DFT results

We ran DFT (r2SCAN) on PrAlO₃ (praseodymium aluminate) (I4/mcm) and found that its unit cell volume (Z = 4) is 214.8 Å³.